Calculated properties

formula & space group & case & theory & remark & result \\
\hline
C17H15NO & P-1 & - & r²SCAN+rVV10 & - & mean Bader charge (C) 0.08 e; mean Bader charge (H) 0.08 e; mean Bader charge (O) -1.26 e; mean Bader charge (N) -1.35 e \\
bromellite (BeO) & - & substitutional F impurity at the O site paired with H at an interstitial site (F_{O}–H_{i}) & r2SCAN & some electrons of F_O–H_i(-4) may be the host's own; F_O–H_i(-4) may not be converged; some electrons of F_O(-3) may be the host's own & binding energy (positive if they attract) (F_O(-3) + H_i(-1) → F_O–H_i(-4)) -0.15 eV \\
Ta4Fe4Si7 & I4/mmm & - & r2SCAN & - & bulk modulus 207 GPa \\
BaSr5Au4 & C2/m & - & r2SCAN & - & interband ε2 (0.5 eV) 72; interband ε2 (0.75 eV) 52; interband ε2 (1 eV) 30; interband ε2 (1.25 eV) 18; interband ε2 (1.5 eV) 12; interband ε2 (2 eV) 6.0 \\
FeGaB & Cmcm & - & r2SCAN & - & net magnetic moment 0.58 μB per atom \\
ScHfNiSi2 & C2/m & - & r2SCAN & - & elastic constant (C44) 94.3 GPa; elastic constant (C55) 95.6 GPa; elastic constant (C66) 95.5 GPa; elastic constant (C15) 4.1 GPa; elastic constant (C25) 6.9 GPa; elastic constant (C35) 10.2 GPa \\
Al2Sn(BO3)2F2 & I41/amd & F vacancy defect (VF) & r²SCAN with HSE06 band edges & - & unpaired electrons (charge +1) 0.00; unpaired electrons (charge 0) 1; unpaired electrons (charge -1) 0.00 \\
Ba2CoRhO6 & I4/mmm & - & HSE06 & - & theoretical gap of one spin 2.89 eV \\
Lu5As2O10Cl & C2/m & - & HSE06 & - & theoretical least direct gap 4.22 eV; theoretical band gap with spin-orbit coupling 4.08 eV \\
VNiPt6 & P4/mmm & - & r2SCAN & - & states at the Fermi level per eV per atom of its element (V 3d) 1.23; states at the Fermi level per eV per atom of its element (Ni 3d) 1.14; states at the Fermi level per eV per atom of its element (Pt 5d) 0.86 \\
cubic Pt(110) deposited on tetragonal LuVO4(100) & - & - & r²SCAN+rVV10 & this method failed a lab check: work of separation & work of separation 1.05 J/m² \\
chalcopyrite CuGaTe2 & I-42d & interstitial Ga (Ga_{i}) & r²SCAN+rVV10 with HSE06 band edges & - & zero phonon line (hole capture at charge 0) 1.24 eV; relaxation energy (hole capture at charge 0) 0.22 eV; mean phonon energy (hole capture at charge 0) 14 meV; lower bound on the Huang Rhys factor (hole capture at charge 0) 16.1; classical barrier to nonradiative capture (hole capture at charge 0) 1.16 eV; emission peak if radiative (hole capture at charge 0) 1.02 eV \\
Ba4Y3LuO10 & Cm & - & PBEsol & - & lowest optical phonon at the zone centre (negative if imaginary) 62.84 cm⁻¹; mean electronic relative permittivity 4.080; long-wavelength refractive index (mean over directions) 2.020 \\
Si7C & Pm & at p = 10 GPa & GFN1-xTB (tight binding) & - & density of states within about 0.2 eV of the Fermi level 0.084 states/eV per atom \\
Tl2SnTeSe & P21/m & - & r²SCAN+rVV10 & - & permittivity at 633 nm (ε1) 22; permittivity at 633 nm (ε2) 11 \\
Rb2TlInO4 & P2/m & - & HSE06 & - & theoretical band gap 2.47 eV \\
Mg30SnVO32 & P4/mmm & 119Sn Mössbauer spectrum & r2SCAN & - & isomer shift against CaSnO3 or SnO2 (Sn) 4.26 mm/s; quadrupole splitting (Sn) -0.02 mm/s; field gradient Vzz (Sn) 0.21 ×10²¹ V/m²; field gradient's asymmetry (Sn) 0.00 \\
MgTaPt6 & P4/mmm & - & r2SCAN & - & nearest neighbours (Pt–Pt) 2.76 Å; nearest neighbours (Ta–Pt) 2.76 Å; nearest neighbours (Mg–Pt) 2.80 Å \\
LaMnTeO6 & C2/c & - & r²SCAN+U & - & energy above hull 0.0 meV/atom; density 5.66 g/cm³; formation energy with spin-orbit coupling -2.271 eV/atom \\
AgIn5S8 & P-42m & - & r²SCAN+rVV10 & - & rms displacement at 298 K (Ag, c) 0.186 Å; rms displacement at 298 K (Ag, perpendicular to c) 0.191 Å; rms displacement at 298 K (In, c) 0.127 Å; rms displacement at 298 K (In, perpendicular to c) 0.115 Å; rms displacement at 298 K (S, c) 0.121 Å; rms displacement at 298 K (S, perpendicular to c) 0.125 Å \\
Al2CO & P-4m2 & - & r2SCAN & - & largest longitudinal e 0.36 C/m²; largest longitudinal d 1.3 pC/N; largest shear d 4.3 pC/N; size of hydrostatic d 0.0 pC/N; largest longitudinal g 13.3 mV m/N; largest thickness coupling k2 0.4 % \\
MgNi4Zn3 & P4/mmm & - & r2SCAN & - & unscreened plasma energy of free electrons 5.40 eV; least unscreened plasma energy over polarisations 4.66 eV; lowest plasmon 13.09 eV; plasmonic quality −ε1/ε2 at 633 nm 0.60; sunlight absorbed by an opaque piece 37 %; daylight through a 10 nm film 36 % \\
Sr2AuAs & Fm-3m & lattice parameters set to Ca2AuAs values & HSE06 & - & theoretical smallest direct gap 1.139 eV \\
Ba2SnO2Se2 & I4/mmm & - & r2SCAN & - & energy above hull 88 meV/atom; cohesive energy 4.66 eV/atom; density 6.13 g/cm³; formation energy with spin-orbit coupling -2.075 eV/atom \\